C14H22Cu3O16S2 (space group No. 2) by HSE => calculated Eg (direct) 3.75 eV
InGaF4 (space group C2/c) by HSE => calculated Eg (direct) 2.87 eV, bandgap calculated with spin–orbit coupling (SOC) 2.86 eV
PbRb2TeS (space group No. 11) by HSE => calculated Eg (direct) 1.94 eV, bandgap calculated with spin–orbit coupling (SOC) 1.46 eV, calculated smallest direct gap including spin–orbit coupling (SOC) 1.69 eV
RuBi2O5 (space group No. 14) by HSE => calculated Eg (direct) 1.70 eV
indium(III) bromide (space group No. 12) by HSE => calculated Eg (direct) 3.76 eV, bandgap calculated with spin–orbit coupling (SOC) 3.64 eV
AlMgLa3Te7 (space group No. 173) by HSE => calculated Eg (direct) 2.20 eV, bandgap calculated with spin–orbit coupling (SOC) 1.72 eV, calculated smallest direct gap including spin–orbit coupling (SOC) 1.90 eV
Cs2Sb (space group No. 62) by r²SCAN => calculated Eg (direct) 0.58 eV
Sr3B2S6 (space group No. 12) by HSE => calculated Eg (direct) 3.24 eV, bandgap calculated with spin–orbit coupling (SOC) 3.00 eV
ScY2Rb3S6 (space group No. 12) by HSE => calculated Eg (direct) 3.54 eV, bandgap calculated with spin–orbit coupling (SOC) 3.06 eV
chinleite-(Nd) (NaNd(SO4)2·H2O) by HSE (remark: 4f levels left out) => calculated Eg (direct) 7.79 eV
PaBa2Tl3S6 (space group No. 12) by HSE => calculated Eg (direct) 2.76 eV, bandgap calculated with spin–orbit coupling (SOC) 2.57 eV, calculated smallest direct gap including spin–orbit coupling (SOC) 2.66 eV
AuAgBr2F3 (space group No. 2) by r²SCAN => calculated Eg (direct) 0.37 eV, bandgap calculated with spin–orbit coupling (SOC) 0.24 eV
Ac2SiI2 (space group R-3m) by HSE => calculated Eg (direct) 0.83 eV, bandgap calculated with spin–orbit coupling (SOC) 0.74 eV, calculated smallest direct gap including spin–orbit coupling (SOC) 0.74 eV
AlGa2Fe (space group No. 113) by r²SCAN => calculated Eg (direct) 0.81 eV
UKSe4 (space group No. 12) by HSE => calculated Eg (direct) 1.58 eV
TlCd2F5 (space group Cmcm) by r²SCAN => calculated Eg (direct) 4.01 eV, bandgap calculated with spin–orbit coupling (SOC) 3.46 eV
CrFeY2O6 (space group No. 14) by HSE => calculated Eg (direct) 3.08 eV, bandgap calculated with spin–orbit coupling (SOC) 3.05 eV
V4MgO9 (space group No. 85) by r2SCAN+U => calculated Eg (direct) 2.30 eV
ScNaFr2I6 (space group No. 225) by HSE => calculated Eg (direct) 3.40 eV, bandgap calculated with spin–orbit coupling (SOC) 3.17 eV, calculated smallest direct gap including spin–orbit coupling (SOC) 3.19 eV
YCsTe2 (space group No. 194) by HSE => calculated Eg (direct) 2.79 eV, bandgap calculated with spin–orbit coupling (SOC) 1.69 eV
ordered CsSr0.5Ca0.5Bi (space group No. 115) by HSE => calculated Eg (direct) 1.64 eV, bandgap calculated with spin–orbit coupling (SOC) 1.17 eV, calculated smallest direct gap including spin–orbit coupling (SOC) 1.20 eV
ZnTiN2 (space group Pna21) by HSE => calculated Eg (direct) 3.98 eV
europium(III) tungstate (space group No. 15) by HSE => calculated Eg (direct) 3.31 eV
VMg2Tl3F9 (space group No. 164) by HSE => calculated Eg (direct) 2.90 eV, bandgap calculated with spin–orbit coupling (SOC) 2.69 eV